crystal & symmetry & case & theory & mean distance to the nearest neighbour [Å] & mean distance from the Se site to its 2 nearest neighbours [Å] \\
\hline
AgFeSe2 & I-42d & on the lattice of AgFeS2 & HSE & 2.357 & 2.301 \\